First-principles data

Co₁₃Fe₃ in Amm2, #38 by vdW-DF2 (remark: another spin order may be lower) => net magnetic moment 27.28 μB per formula unit